Ag₃NbO₄ (No. 15) was studied in r2SCAN, where its elastic constant (C46) equals 4.4 GPa.
HgTe6 (C2) (temperature: 300, bands: hse06, carriers: electrons, doping: 19) was studied in strained cells' stresses (r2SCAN+rVV10), where its longitudinal modulus, as AMSET was given it equals 43 GPa.
CsCdAsS₃ (No. 14) was studied in r2SCAN+rVV10, where its nearest neighbours (As–S) equals 2.23 Å, its nearest neighbours (Cd–S) equals 2.52 Å and its nearest neighbours (Cs–S) equals 3.51 Å.
Within r2SCAN with HSE06 band edges, sulfur incorporated on the phosphorus sublattice (S(P)) in Ca₃Ge₂P₄ (No. 14) (crystallographic site 4e, x/a = 0.0, y/b = 0.56, z/c = 0.75) (remark: further charges may be stable) is found to have a transition level above valence band (+1/-1) of 1.25 eV and a transition level below conduction band (+1/-1) of 0.13 eV.
Ta₃VMn₄Co₈ (No. 221) was studied in PBEsol, where its lattice constant a equals 5.825 Å, its density equals 10.79 g/cm³, its mean distance to the nearest neighbour equals 2.496 Å, its shortest distance from Co to its first shell of neighbours equals 2.469 Å and its longest distance from Co to its first shell of neighbours equals 2.974 Å.
RbAuPuS₃ (No. 63) was studied in r2SCAN+rVV10, where its band centre from the valence band top (filled shells, Pu 5f) equals -1.40 eV, its electrons per atom (filled shells, S 3p) equals 4.6 and its band centre from the valence band top (filled shells, S 3p) equals -2.72 eV.
Na6Pb3P4S16 (R3m) was studied in r2SCAN (remark: signs depend on the cell's orientation), where its second-harmonic coefficient (d22) equals -16.8 pm/V, its second-harmonic coefficient (d33) equals -12.6 pm/V and its second-harmonic coefficient (d31) equals -5.92 pm/V.
AlNbTe₂Br₅ (No. 12) was studied in HSE06, where its calculated least direct gap equals 1.37 eV and its calculated band gap with spin-orbit coupling equals 1.33 eV.
Within r2SCAN, BiTa(P2O7)2 (P21/c) is found to have a nearest neighbours (P–O) of 1.48 Å, a nearest neighbours (Ta–O) of 1.93 Å and a nearest neighbours (Bi–O) of 2.31 Å.
BaSrCeBiO₆ (No. 2) was studied in r2SCAN, where its energy above hull equals 35 meV/atom, its cohesive energy equals 5.40 eV/atom, its density equals 6.78 g/cm³ and its formation energy with spin-orbit coupling equals -2.641 eV/atom.
SrNb2O6 (C2/m) was studied in r2SCAN, where its rms displacement along one axis at 298 K (Sr) equals 0.098 Å, its rms displacement along one axis at 298 K (Nb) equals 0.068 Å and its rms displacement along one axis at 298 K (O) equals 0.096 Å.
CrSe3 (P21/c) was studied in r2SCAN+rVV10, where its mean electron effective mass equals 0.79 m_e.
Within r2SCAN shifted to the HSE06 gap, NaSr₄F₁₀ (No. 12) is found to have a refractive index at 589 nm (along b) of 1.44, a refractive index at 589 nm (at 36° from c) of 1.44 and a refractive index at 589 nm (at 30° from a) of 1.66.
Within r2SCAN, MgAg₆Ga₂ (No. 12) is found to have a shear modulus of 20.4 GPa, a Young's modulus of 56.9 GPa, a Poisson ratio of 0.39, a density of 8.77 g/cm³, a hydrostatic bulk modulus of 89.7 GPa and a universal anisotropy index of 5.3.
Zr₃Ni₇As₄ (No. 12) was studied in r2SCAN, where its states at the Fermi level equals 0.53 per eV per atom.
Within r2SCAN with HSE06 band edges, a cadmium antisite on the magnesium site (Cd(Mg)) in Mg₂CdS₃ (No. 43) (position 8a, x/a = 0, y/b = 0, z/c = 0.5) is found to have a unpaired electrons (charge +1) of 1 and a unpaired electrons (charge 0) of 0.00.
β-trimagnesium diarsenide was studied in r2SCANh, of the electrons alone, at long wavelengths, where its birefringence equals 0.142 and its refractive index equals 2.917.
TaCu (P4/mmm) was studied in r2SCAN, where its calculated band gap equals 0.00 eV.
Pd₉CuSn₂ (No. 123) was studied in r2SCAN, where its formation energy equals -0.33 eV/atom.
Within r2SCAN+rVV10, Cs₂PaBr₂Cl₄ (No. 12) is found to have an energy above hull of 3 meV/atom, a cohesive energy of 4.12 eV/atom, a density of 4.36 g/cm³ and a formation energy with spin-orbit coupling of -2.272 eV/atom.
Within r2SCAN, Gd₃SbO₃ (No. 12) is found to have an energy above hull of 13 meV/atom, a cohesive energy of 6.34 eV/atom, a density of 7.89 g/cm³ and a formation energy with spin-orbit coupling of -3.032 eV/atom.
Cs₂CuMnCl₆ (No. 129) was studied in HSE06, where its sizes of the largest moments within atomic spheres (Mn) equals 4.34 μB and its sizes of the largest moments within atomic spheres (Cu) equals 0.60 μB.
ScPd₃Au₃ (No. 148) was studied in r2SCAN, where its resistivity times mean free path along worst axis equals 16.7 ×10⁻¹⁶ Ω m².
HfGe₂N₄(001) (No. 91) was studied in r2SCAN, where its surface energy equals 1.51 J/m2.
Lu₂GeO₅ (No. 14) was studied in r2SCAN, where its highest mode slope equals 3.8 cm-1/GPa, its highest mode Gruneisen parameter equals 0.56 and its bulk modulus equals 126 GPa.
PtSeO3 (C2/m) was studied in r2SCAN+rVV10, where its mean Bader charge (Pt) equals 0.99 e, its mean Bader charge (Se) equals 2.05 e and its mean Bader charge (O) equals -1.01 e.
Within HSE06, C7H7BBr2O4 (P-1) is found to have a calculated band gap of 3.45 eV.
Ba₄Fe₃Se₁₀(010) (No. 14) (outermost layer Se, subsurface half a plane of Fe, Se, Se, Ba, Ba and FeSe₂) was studied in r2SCAN+rVV10, where its surface energy equals 0.60 J/m2.
K2PdS2 (Cmc21) was studied in HSE06, where its lattice constant a equals 3.621 Å, its lattice constant b equals 11.62 Å, its lattice constant c equals 11.93 Å, its density equals 3.292 g/cm³, its mean distance to the nearest neighbour equals 2.700 Å and its shortest distance between two atoms equals 2.373 Å.
Within r2SCAN, magnesium incorporated on the copper sublattice (Mg(Cu)) in Cu₂ZnGeTe₄ (No. 121) (1 of 8 replaced) is found to have a substitution energy of -1.03 eV.
LiBaCrF₆ (No. 14) was studied in r2SCAN+U, where its net magnetic moment equals 0.33 μB/atom.
The (10-10) surface of Cs3B6H12Se4Br (P63mc) (ending in 2 H over Se, B, half a plane of H, B2H2 and Se, from the bulk band edges) was studied in r2SCAN, where its surface electron affinity equals 1.73 eV.